First-principles data

O$_{9}$Re$_{2}$Sn (C2/c) / HSE06, on the structure from r²SCAN, of the electrons alone, at long wavelengths / index of refraction calculated with HSE06 1.745 / HSE06 birefringence 0.044
NaAg(IO3)2 (R3) / r²SCANh / calculated minimum vertical gap between the valence and conduction bands 4.33 eV / theoretical density 5.01 g/cm^3
NaNCO (R3m), -1.2% biaxial strain in the (0001) plane / WC / calculated direct band gap 4.708 eV
CF$_{2}$Li$_{4}$N$_{2}$ (Pmna) / HSE06 / optical permittivity ε$_{opt}$ 2.29 / lowest optical phonon frequency at Γ 131 cm^-1 / highest Γ-point phonon frequency including LO–TO splitting 2121 cm^-1